Calculations on PtS6SnZr in Cm with rVV10 yield a formation energy from the elements of -0.9 eV/atom.